{"compound": "Cu2Ti3O8", "space_group": "C2/m", "system": "for T = 300 K", "method": "r2SCAN", "lattice thermal conductivity (a) [W/(m K)]": 2.3, "lattice thermal conductivity (b) [W/(m K)]": 3.3, "lattice thermal conductivity (c) [W/(m K)]": 3.2}
{"compound": "orthorhombic CuTa2O6", "system": "for T = 300 K", "method": "r2SCAN", "lattice thermal conductivity [W/(m K)]": 9.6, "isotopically pure lattice thermal conductivity [W/(m K)]": 9.7, "lattice thermal conductivity in 100 nm grains [W/(m K)]": 6.8, "lattice thermal diffusivity [mm²/s]": 3.6, "isochoric heat capacity [MJ/(m³ K)]": 2.68, "heat capacity weighted anharmonic linewidth percent of frequency": 1.9}
{"compound": "CrSe2", "space_group": "R3m", "system": "for T = 600 K", "method": "r2SCAN+rVV10", "lattice thermal conductivity (a) [W/(m K)]": 19, "lattice thermal conductivity (b) [W/(m K)]": 19, "lattice thermal conductivity (c) [W/(m K)]": 1.2}
{"compound": "BaLa2Sc2O7", "space_group": "P4_2/mnm", "system": "for T = 600 K", "method": "r2SCAN", "lattice thermal conductivity [W/(m K)]": 2.1, "isotopically pure lattice thermal conductivity [W/(m K)]": 2.1, "lattice thermal conductivity in 100 nm grains [W/(m K)]": 1.8, "lattice thermal diffusivity [mm²/s]": 0.78, "isochoric heat capacity [MJ/(m³ K)]": 2.70, "heat capacity weighted anharmonic linewidth percent of frequency": 7.0}